First-principles data

At the WC level, AgK5O2Se in P4/mmm shows a c13 of 17.31 GPa, a c33 of 69.54 GPa, a c44 of 8.12 GPa, a Poisson's ratio νH in the Hill approximation of 0.308, an isotropic aggregate VP of 4.110 km s⁻¹ and a transverse sound velocity vt of the polycrystalline aggregate of 2.165 km s⁻¹.
According to HISS, In2SbTe in P4/mmm has a c13 of 27.04 GPa, a c33 of 116.4 GPa, a c44 of 26.47 GPa, a Poisson's ratio νH in the Hill approximation of 0.278, an isotropic aggregate VP of 3.684 km s⁻¹ and a transverse sound velocity vt of the polycrystalline aggregate of 2.043 km s⁻¹.